Calculated properties

TiCo6Ga intermetallic (space group P4/mmm, #123) by r²SCAN => d(log moment)/d(log volume) 0.92, bulk modulus of elasticity 184 GPa
ScSbSe3 (space group P21/m) by LAK => orientationally averaged effective hole mass (harmonic average) 0.621 m0
Mg2IrAl3 intermetallic (space group P63/mmc, #194), (10-10) slab, 4.5 Å film by MS-PBEl => calculated band gap 0.00 eV
US2Cl2 (space group C2/m, #12) by r²SCAN+rVV10 => chlorine 3p band centre (filled states only, valence band top at zero) -3.62 eV
Cr2CoP3 (chromium cobalt phosphide) (space group Pnma, #62) by r²SCAN => mean atomic volume 12.5 Å³ per atom
4H-SiC(0001)/TiN(111) heterointerface with Pt atoms occupying Ti sites, 3.05×10¹⁴ per cm² by r²SCAN (remark: the contact is strongly strained; a lone dopant may differ; an idealized interface; this method failed its lab check on Si and Ge) => interfacial segregation energy relative to bulk TiN -0.10 eV
monoclinic gallium(III) sulfide, at 600 K by r²SCAN => a-axis lattice thermal conductivity of a single 100 nm grain 2.8 W m⁻¹ K⁻¹, lattice contribution to the thermal conductivity along b within one grain of size 100 nm 2.2 W m⁻¹ K⁻¹, c-axis κph within one 100 nm crystallite 3.0 W m⁻¹ K⁻¹
CdHg3SeTe3 (space group R3m, #160), Sb atom occupying a Se lattice site, 1 in 4 by HSE (remark: doubtful: it includes the strain energy of another functional's geometry) => substitution energy E_sub 1.46 eV
LiAcMgPt2 intermetallic (space group I-4m2, #119) by r²SCAN => ρλ along the worst axis 19.0 ×10⁻¹⁶ Ω m²
Y5SbBi4 (space group I4/m) by r²SCAN => N(E) within ~0.2 eV of EF 0.115 states/eV per atom
HgC4N3H5Cl2(011) (space group P21/m, #11), terminated by Cl (out of HCl2), with Hg beneath, from the bulk band edges by HSE => surface electron affinity (EA) 3.48 eV
NaAgZr2F11 (sodium silver zirconium fluoride) (space group P-1, #2) by HSE => largest magnitude of the magnetisation integrated over one Ag-centred atomic sphere 0.66 Bohr magnetons
SrMnAuP (strontium manganese gold phosphide) (space group P4/nmm, #129) by r²SCAN => nearest-neighbour Mn–P distance 2.43 Å, closest Au–Au contact distance 2.80 Å, nearest-neighbour Sr–P distance 3.21 Å
Y3CoPd intermetallic (space group C2/m, #12) by r²SCAN => magnetization M 0.00 μ_B/atom
MgNiP (magnesium nickel phosphide) (space group P63/mmc, #194) by r²SCAN => formation enthalpy -0.61 eV atom⁻¹
TaCu3 (space group Pm-3m) by r²SCAN => magnetization M 0.00 μ_B/atom